Calculated properties

SrK$_{3}$F$_{7}$ in Cm, no. 8 by DFT-HSE06 -> maximum absolute local magnetic moment on F (atomic-sphere integration) 0.48 Bohr magnetons
Ti$_{2}$TlBr$_{6}$ in C2/m, no. 12 by DFT-HSE06 -> maximum absolute local magnetic moment on Ti (atomic-sphere integration) 1.24 Bohr magnetons